DFT results

formula; symmetry; functional; conventional cell volume (16 atoms) [Å³]
KNa2Sb; Fm-3m; SevenNet-l3i5+D3(BJ) (machine-learned potential); 440.4